Calculated properties

Within r2SCAN with HSE06 band edges, largely disordered NiZr on amorphous Al2O3 with 4.5 O/nm² between them (remark: a learned potential made the glass; doubtful) is found to have a p-type Schottky barrier of 4.608 eV. amorphous Hf0.5Sc0.5O1.5N0.17 on 4H-SiC was studied in r2SCAN with hybrid band edges (remark: a learned potential made the glass), where its valence-edge offset (hole barrier) equals 1.504 eV. monolayer PbI2 on Mg(0001) was studied in r2SCAN+rVV10 with HSE06 band edges (remark: this method failed a lab check: a barrier's change between two contacts, against spectra), where its p-type Schottky barrier equals 2.86 eV. crystalline IrMo on a-Al2O3, with 7 O/nm² at the interface was studied in r2SCAN with HSE06 band edges (remark: a learned potential made the glass; doubtful), where its p-type Schottky barrier equals 2.736 eV.